{"formula": "rhombohedral Ca8AsP3I4", "sg": "R-3m, No. 166", "xc": "r2SCAN+rVV10", "avg. Bader charge (Ca) [e]": 1.45, "avg. Bader charge (As) [e]": -2.02, "avg. Bader charge (P) [e]": -2.06, "avg. Bader charge (I) [e]": -0.86}
{"formula": "CaRhPd2B", "sg": "P4/mmm", "xc": "DFT-r2SCAN", "avg. Bader charge (Ca) [e]": 1.37, "avg. Bader charge (Rh) [e]": -0.51, "avg. Bader charge (Pd) [e]": -0.43, "avg. Bader charge (B) [e]": 0.00}
{"formula": "tetragonal LiAg2VO4", "sg": "I-4, No. 82", "xc": "DFT-r2SCAN", "avg. Bader charge (Li) [e]": 0.90, "avg. Bader charge (Ag) [e]": 0.67, "avg. Bader charge (V) [e]": 2.23, "avg. Bader charge (O) [e]": -1.12}
{"formula": "orthorhombic MgHf5Co6", "sg": "Immm, No. 71", "xc": "DFT-r2SCAN", "avg. Bader charge (Mg) [e]": 1.56, "avg. Bader charge (Hf) [e]": 1.38, "avg. Bader charge (Co) [e]": -1.41}
{"formula": "monoclinic SrSnSi", "sg": "C2/m, No. 12", "xc": "DFT-r2SCAN", "avg. Bader charge (Sr) [e]": 1.36, "avg. Bader charge (Sn) [e]": -0.49, "avg. Bader charge (Si) [e]": -0.87}
{"formula": "orthorhombic V3FeCo4", "sg": "Amm2, No. 38", "xc": "DFT-r2SCAN", "avg. Bader charge (V) [e]": 0.98, "avg. Bader charge (Fe) [e]": -0.62, "avg. Bader charge (Co) [e]": -0.58}
{"formula": "monoclinic Y6C2NSe3", "sg": "C2/m, No. 12", "xc": "DFT-r2SCAN", "avg. Bader charge (Y) [e]": 1.84, "avg. Bader charge (C) [e]": -2.33, "avg. Bader charge (N) [e]": -2.02, "avg. Bader charge (Se) [e]": -1.44}
{"formula": "tetragonal SrSnAs", "sg": "P4/nmm, No. 129", "xc": "r2SCAN+rVV10", "avg. Bader charge (Sr) [e]": 1.43, "avg. Bader charge (Sn) [e]": 0.02, "avg. Bader charge (As) [e]": -1.46}
{"formula": "hexagonal YMnCo3B", "sg": "P6/mmm, No. 191", "xc": "DFT-r2SCAN", "avg. Bader charge (Y) [e]": 1.64, "avg. Bader charge (Mn) [e]": 0.12, "avg. Bader charge (Co) [e]": -0.39, "avg. Bader charge (B) [e]": -0.58}
{"formula": "BaPd4In6", "sg": "I-42m", "xc": "DFT-r2SCAN", "avg. Bader charge (Ba) [e]": 1.18, "avg. Bader charge (Pd) [e]": -0.80, "avg. Bader charge (In) [e]": 0.34}
{"formula": "monoclinic SbP2O7", "sg": "P2_1/c, No. 14", "xc": "DFT-r2SCAN", "avg. Bader charge (Sb) [e]": 2.77, "avg. Bader charge (P) [e]": 3.89, "avg. Bader charge (O) [e]": -1.51}
{"formula": "tetragonal Mo5Si3", "xc": "DFT-r2SCAN", "avg. Bader charge (Mo) [e]": 0.33, "avg. Bader charge (Si) [e]": -0.55}
{"formula": "orthorhombic Sr3Ga2GeSi", "sg": "Imm2, No. 44", "xc": "DFT-r2SCAN", "avg. Bader charge (Sr) [e]": 1.33, "avg. Bader charge (Ga) [e]": -0.55, "avg. Bader charge (Ge) [e]": -1.47, "avg. Bader charge (Si) [e]": -1.42}
{"formula": "tetragonal ScRhBi2", "sg": "P4/nmm, No. 129", "xc": "DFT-r2SCAN", "avg. Bader charge (Sc) [e]": 1.55, "avg. Bader charge (Rh) [e]": -0.92, "avg. Bader charge (Bi) [e]": -0.31}
{"formula": "tetragonal Pd3S", "sg": "I-4, No. 82", "xc": "DFT-r2SCAN", "avg. Bader charge (Pd) [e]": 0.12, "avg. Bader charge (S) [e]": -0.35}
{"formula": "trigonal V2W3Mo4", "sg": "P-3m1, No. 164", "xc": "DFT-r2SCAN", "avg. Bader charge (V) [e]": 0.83, "avg. Bader charge (W) [e]": -0.33, "avg. Bader charge (Mo) [e]": -0.17}
{"formula": "tetragonal MgZr2Ru5B2", "sg": "P4/mbm, No. 127", "xc": "DFT-r2SCAN", "avg. Bader charge (Mg) [e]": 1.56, "avg. Bader charge (Zr) [e]": 1.68, "avg. Bader charge (Ru) [e]": -0.85, "avg. Bader charge (B) [e]": -0.34}
{"formula": "Ti4NbS8", "sg": "R-3m", "xc": "DFT-r2SCAN", "avg. Bader charge (Ti) [e]": 1.74, "avg. Bader charge (Nb) [e]": 1.79, "avg. Bader charge (S) [e]": -1.10}
{"formula": "RbNaCa2Cl6", "sg": "R3", "xc": "r2SCAN+rVV10", "avg. Bader charge (Rb) [e]": 0.87, "avg. Bader charge (Na) [e]": 0.90, "avg. Bader charge (Ca) [e]": 1.60, "avg. Bader charge (Cl) [e]": -0.83}
{"formula": "monoclinic Tl3CuZn2F9", "sg": "C2/m, No. 12", "xc": "r2SCAN+U", "avg. Bader charge (Tl) [e]": 0.89, "avg. Bader charge (Cu) [e]": 1.44, "avg. Bader charge (Zn) [e]": 1.52, "avg. Bader charge (F) [e]": -0.79}
{"formula": "rhombohedral RbHoSe2", "sg": "R-3m, No. 166", "xc": "r2SCAN+rVV10", "avg. Bader charge (Rb) [e]": 0.79, "avg. Bader charge (Ho) [e]": 1.91, "avg. Bader charge (Se) [e]": -1.35}
{"formula": "orthorhombic Sr5Ca5Sb6", "sg": "Amm2, No. 38", "xc": "r2SCAN+rVV10", "avg. Bader charge (Sr) [e]": 1.27, "avg. Bader charge (Ca) [e]": 1.37, "avg. Bader charge (Sb) [e]": -2.09}
{"formula": "tetragonal Ba2LaB18", "sg": "P4/mmm, No. 123", "xc": "DFT-r2SCAN", "avg. Bader charge (Ba) [e]": 1.40, "avg. Bader charge (La) [e]": 1.82, "avg. Bader charge (B) [e]": -0.26}
{"formula": "hexagonal Sc8IrGa3", "sg": "P6_3mc, No. 186", "xc": "DFT-r2SCAN", "avg. Bader charge (Sc) [e]": 1.36, "avg. Bader charge (Ir) [e]": -3.63, "avg. Bader charge (Ga) [e]": -2.43}
{"formula": "orthorhombic Ta4BC2", "sg": "Cmcm, No. 63", "xc": "DFT-r2SCAN", "avg. Bader charge (Ta) [e]": 1.42, "avg. Bader charge (B) [e]": -1.65, "avg. Bader charge (C) [e]": -2.02}
{"formula": "monoclinic CsGeClF2", "sg": "P2_1/m, No. 11", "xc": "r2SCAN+rVV10", "avg. Bader charge (Cs) [e]": 0.91, "avg. Bader charge (Ge) [e]": 1.35, "avg. Bader charge (Cl) [e]": -0.70, "avg. Bader charge (F) [e]": -0.78}
{"formula": "hexagonal AgIrS2", "sg": "P6_3/mmc, No. 194", "xc": "DFT-r2SCAN", "avg. Bader charge (Ag) [e]": 0.30, "avg. Bader charge (Ir) [e]": 0.62, "avg. Bader charge (S) [e]": -0.46}
{"formula": "monoclinic CuAu6Zn3", "sg": "P2_1/m, No. 11", "xc": "DFT-r2SCAN", "avg. Bader charge (Cu) [e]": 0.34, "avg. Bader charge (Au) [e]": -0.38, "avg. Bader charge (Zn) [e]": 0.65}
{"formula": "tetragonal CuZn2Ga8", "sg": "P4/mmm, No. 123", "xc": "DFT-r2SCAN", "avg. Bader charge (Cu) [e]": -0.33, "avg. Bader charge (Zn) [e]": 0.11, "avg. Bader charge (Ga) [e]": 0.01}
{"formula": "C5H6N2NiO6", "sg": "P-1", "xc": "r2SCAN+U+rVV10", "avg. Bader charge (Ni) [e]": 1.39, "avg. Bader charge (C) [e]": 0.89, "avg. Bader charge (O) [e]": -1.26, "avg. Bader charge (N) [e]": -0.78, "avg. Bader charge (H) [e]": 0.55}
{"formula": "rhombohedral As2TeSe2", "sg": "R-3m, No. 166", "xc": "r2SCAN+rVV10", "avg. Bader charge (As) [e]": 0.46, "avg. Bader charge (Te) [e]": -0.21, "avg. Bader charge (Se) [e]": -0.35}
{"formula": "orthorhombic Sm(OH)2Cl", "sg": "Pnma, No. 62", "xc": "DFT-r2SCAN", "avg. Bader charge (Sm) [e]": 2.26, "avg. Bader charge (O) [e]": -1.33, "avg. Bader charge (H) [e]": 0.58, "avg. Bader charge (Cl) [e]": -0.78}